First-principles data

GeLi2S4Zn (Pmn2_1); r2SCAN with independent particles and HSE06's gap, where absorption reaches 1 per μm; optical absorption edge taken at α = 1 μm⁻¹ 3.53 eV
Sr2NBr (R-3m); r2SCAN with independent particles and HSE06's gap, where absorption reaches 1 per μm (remark: by direct transitions alone, 0.07 eV above the indirect gap); optical absorption edge taken at α = 1 μm⁻¹ 2.96 eV
BaGaGeH (P3m1); r2SCAN with independent particles and r2SCAN's gap, where absorption reaches 1 per μm; optical absorption edge taken at α = 1 μm⁻¹ 0.62 eV
SnWO4 (P213); r2SCAN with independent particles and HSE06's gap, where absorption reaches 1 per μm; optical absorption edge taken at α = 1 μm⁻¹ 4.74 eV
tungsten sulfide WS$_{2}$ (R$\bar{3}$m); r2SCAN+D4 with independent particles and r2SCAN+D4's gap, where absorption reaches 1 per μm (remark: by direct transitions alone, 0.60 eV above the indirect gap); optical absorption edge taken at α = 1 μm⁻¹ 1.93 eV
zinc molybdenum oxide Zn$_{2}$Mo$_{3}$O$_{8}$ (P6$_{3}$mc); r2SCAN with independent particles and HSE06's gap, where absorption reaches 1 per μm; optical absorption edge taken at α = 1 μm⁻¹ 2.93 eV
NaSrHfSbO6 (F-43m); r2SCAN with independent particles and HSE06's gap, where absorption reaches 1 per μm (remark: 0.94 eV above the gap); optical absorption edge taken at α = 1 μm⁻¹ 6.40 eV
thallium silver sulfide TlAgS (Cmcm), gap: HSE06, wavelength: 589, thickness: 500; r2SCAN with independent particles and HSE06's gap, where absorption reaches 1 per μm (remark: by direct transitions alone, 0.27 eV above the indirect gap); optical absorption edge taken at α = 1 μm⁻¹ 1.75 eV
NaLiSi$_{3}$O$_{7}$ (C222$_{1}$), gap: HSE06, wavelength: 589, thickness: 500; r2SCAN with independent particles and HSE06's gap, where absorption reaches 1 per μm (remark: by direct transitions alone, 0.82 eV above the indirect gap); optical absorption edge taken at α = 1 μm⁻¹ 7.11 eV
3R-GaSe; r2SCAN+rVV10 with independent particles and HSE06's gap, where absorption reaches 1 per μm; optical absorption edge taken at α = 1 μm⁻¹ 2.10 eV
lithium gold sulfide Li$_{3}$AuS$_{2}$ (Ibam), gap: HSE06, wavelength: 589, thickness: 500; r2SCAN+rVV10 with independent particles and HSE06's gap, where absorption reaches 1 per μm; optical absorption edge taken at α = 1 μm⁻¹ 3.33 eV
NaB$_{5}$C (Pnma); r2SCAN+rVV10 with independent particles and HSE06's gap, where absorption reaches 1 per μm (remark: 1.12 eV above the gap); optical absorption edge taken at α = 1 μm⁻¹ 3.43 eV
KSnBr3 (Cmcm); r2SCAN+rVV10 with independent particles and HSE06's gap, where absorption reaches 1 per μm (remark: by direct transitions alone, 0.21 eV above the indirect gap); optical absorption edge taken at α = 1 μm⁻¹ 2.94 eV
cesium zinc antimonide CsZnSb (P6$_{3}$/mmc); r2SCAN+rVV10 with independent particles and r2SCAN+rVV10's gap, where absorption reaches 1 per μm (remark: by direct transitions alone, 0.17 eV above the indirect gap); optical absorption edge taken at α = 1 μm⁻¹ 0.93 eV
lithium aluminum niobium oxide Li$_{3}$Al$_{2}$Nb$_{3}$O$_{12}$ (R3), gap: HSE06, wavelength: 589, thickness: 500; r2SCAN with independent particles and HSE06's gap, where absorption reaches 1 per μm (remark: by direct transitions alone, 0.09 eV above the indirect gap); optical absorption edge taken at α = 1 μm⁻¹ 4.33 eV
RbAuBr3 (C2/m); r2SCAN+rVV10 with independent particles and HSE06's gap, where absorption reaches 1 per μm (remark: by direct transitions alone, 0.09 eV above the indirect gap); optical absorption edge taken at α = 1 μm⁻¹ 0.85 eV
AsCl$_{5}$ (Pmmn); r2SCAN with independent particles and HSE06's gap, where absorption reaches 1 per μm (remark: 0.58 eV above the gap); optical absorption edge taken at α = 1 μm⁻¹ 3.33 eV
lead titanium oxide PbTiO$_{3}$ (R3m), gap: HSE06, wavelength: 589, thickness: 500; r2SCAN+rVV10 with independent particles and HSE06's gap, where absorption reaches 1 per μm (remark: by direct transitions alone, 0.34 eV above the indirect gap); optical absorption edge taken at α = 1 μm⁻¹ 3.70 eV
Sn$_{2}$OF$_{2}$ (C2/m); r2SCAN with independent particles and HSE06's gap, where absorption reaches 1 per μm (remark: by direct transitions alone, 0.12 eV above the indirect gap); optical absorption edge taken at α = 1 μm⁻¹ 3.50 eV
lithium barium magnesium nitride LiBa$_{2}$Mg$_{2}$N$_{3}$ (P6$_{3}$/mmc), gap: HSE06, wavelength: 589, thickness: 50; r2SCAN with independent particles and HSE06's gap, where absorption reaches 1 per μm; optical absorption edge taken at α = 1 μm⁻¹ 2.01 eV
cesium tin chloride Cs$_{2}$SnCl$_{4}$ (I4/mmm); r2SCAN+rVV10 with independent particles and HSE06's gap, where absorption reaches 1 per μm; optical absorption edge taken at α = 1 μm⁻¹ 1.97 eV
rubidium copper cadmium iodide RbCuCdI$_{6}$ (P2); r2SCAN+rVV10 with independent particles and HSE06's gap, where absorption reaches 1 per μm (remark: by direct transitions alone, 0.05 eV above the indirect gap); optical absorption edge taken at α = 1 μm⁻¹ 1.78 eV
Ag2WO4 (P1), gap: HSE06, wavelength: 589, thickness: 500; r2SCAN with independent particles and HSE06's gap, where absorption reaches 1 per μm (remark: 0.70 eV above the gap); optical absorption edge taken at α = 1 μm⁻¹ 3.71 eV
cesium mercury scandium selenide CsHgScSe$_{3}$ (Cmcm), gap: own, wavelength: 2000, thickness: 500; r2SCAN+rVV10 with independent particles and r2SCAN+rVV10's gap, where absorption reaches 1 per μm; optical absorption edge taken at α = 1 μm⁻¹ 1.86 eV
potassium silver iodide KAgI$_{2}$ (Cmc2$_{1}$), gap: HSE06, wavelength: 589, thickness: 500; r2SCAN+rVV10 with independent particles and HSE06's gap, where absorption reaches 1 per μm (remark: by direct transitions alone, 0.14 eV above the indirect gap); optical absorption edge taken at α = 1 μm⁻¹ 3.41 eV
Ba(N$_{3}$)Cl (P2$_{1}$/m), gap: HSE06, wavelength: 589, thickness: 500; r2SCAN with independent particles and HSE06's gap, where absorption reaches 1 per μm (remark: by direct transitions alone, 0.18 eV above the indirect gap); optical absorption edge taken at α = 1 μm⁻¹ 5.54 eV
RaHgTeS (Cmc2$_{1}$); r2SCAN with independent particles and vdW-DF-cx's gap, where absorption reaches 1 per μm; optical absorption edge taken at α = 1 μm⁻¹ 0.84 eV
rhombohedral CsGeBr$_{3}$; r2SCAN+rVV10 with independent particles and r2SCAN+rVV10's gap, where absorption reaches 1 per μm; optical absorption edge taken at α = 1 μm⁻¹ 1.34 eV
PtSi$_{3}$P$_{2}$ (P1); r2SCAN+rVV10 with independent particles and HSE06's gap, where absorption reaches 1 per μm (remark: by direct transitions alone, 0.76 eV above the indirect gap); optical absorption edge taken at α = 1 μm⁻¹ 1.78 eV
TiS2 (P-3m1), gap: HSE06, wavelength: 589, thickness: 500; r2SCAN with independent particles and HSE06's gap, where absorption reaches 1 per μm (remark: by direct transitions alone, 0.36 eV above the indirect gap); optical absorption edge taken at α = 1 μm⁻¹ 1.20 eV
cubic perovskite CsSnF$_{3}$; r2SCAN+rVV10 with independent particles and HSE06's gap, where absorption reaches 1 per μm; optical absorption edge taken at α = 1 μm⁻¹ 2.21 eV
SeO$_{2}$ (P4$_{2}$/mbc), gap: HSE06, wavelength: 589, thickness: 500; r2SCAN+rVV10 with independent particles and HSE06's gap, where absorption reaches 1 per μm (remark: by direct transitions alone, 0.28 eV above the indirect gap); optical absorption edge taken at α = 1 μm⁻¹ 5.34 eV